Simulation summary

We ran r²SCAN+rVV10 on InLi3Te3 (#36) and found that its E_b (hydrogenic acceptor) is 130.33 meV, its effective acceptor Bohr radius a_A is 5.2 Å and its ε_static (point-charge screening) is 10.3.